DFT-r2SCAN gives HfGe2N4 (space group No. 62) a total spin moment of 0.00 μB/formula unit.
DFT-r2SCAN predicts that ScBr3 (space group R-3c) has a total spin moment of 0.00 μB/formula unit.
DFT-r2SCAN predicts that In2GaAlN4 (indium gallium aluminum nitride) (space group No. 82) has a total spin moment of 0.00 μB/formula unit.
BEEF-vdW predicts that Co4Al3Ge (cobalt aluminum germanide) (space group No. 123) (remark: another spin order may be lower) has a total spin moment of 1.42 μB/formula unit.
PBEsol+SOC gives inverse Heusler Mn2CoAl (remark: doubtful) a total spin moment of 2.0 μB/formula unit.
DFT-r2SCAN gives Ba2HfTi4O7N2 (space group No. 139) a total spin moment of 0.00 μB/formula unit.
DFT (LDA) predicts that MgCuZn3O5 (magnesium copper zinc oxide) (space group No. 44) (remark: another spin order may be lower) has a total spin moment of 0.92 μB/formula unit.
r2SCAN+rVV10 gives Mg3Mn2HgSe6 (magnesium manganese mercury selenide) (space group No. 156) (remark: not the ground state) a total spin moment of 10.00 μB/formula unit.
r2SCAN+rVV10 predicts that RbIBrCl (space group Cm) has a total spin moment of 0.00 μB/formula unit.
DFT-r2SCAN predicts that the Y-Mg-Ni-Ga compound Y2MgNi4Ga3 (space group No. 115) has a total spin moment of 0.00 μB/formula unit.
DFT-r2SCAN predicts that CuAu-type NiPt has a total spin moment of 1.2 μB/formula unit.
DFT-HSE06 gives InCrFBr2 (space group No. 123) (remark: other calculations of this phase find no net moment) a total spin moment of 4.0 μB/formula unit.
DFT-r2SCAN gives the Sr-Ir-In compound SrIrIn4 (space group No. 51) a total spin moment of 0.00 μB/formula unit.
r2SCAN+U predicts that Fe9Al7O24 (space group P1) (remark: the magnetic order is undecided) has a total spin moment of 15.00 μB/formula unit.
DFT-PBEsol predicts that O3-KCrS2 has a total spin moment of 3.00 μB/formula unit.
DFT-r2SCAN predicts that Mn5Co6Ge (manganese cobalt germanide) (space group No. 71) has a total spin moment of 21.0 μB/formula unit.
r2SCAN+U predicts that FeNbO4 (space group P-421m) has a total spin moment of 0.00 μB/formula unit.
r2SCAN+U+rVV10 predicts that AgFeOBr2 (space group No. 14) has a total spin moment of 0.00 μB/formula unit.
DFT-r2SCAN predicts that BaOsB (barium osmium boride) (space group No. 129) has a total spin moment of 0.00 μB/formula unit.
DFT-HSE06 predicts that CuFe8Ga7Te8O48 (space group P312) (remark: the magnetic order is undecided) has a total spin moment of 18.0 μB/formula unit.
r2SCAN+rVV10 gives Cs3CaH5 (space group Immm) a total spin moment of 0.00 μB/formula unit.
DFT-r2SCAN predicts that Ir5Si3 (iridium silicide) (space group No. 166) has a total spin moment of 0.00 μB/formula unit.
DFT-r2SCAN predicts that Zr3Ni4As4 (zirconium nickel arsenide) (space group No. 121) has a total spin moment of 0.00 μB/formula unit.
DFT-r2SCAN gives Mg3SiO4F2 norbergite a total spin moment of 0.00 μB/formula unit.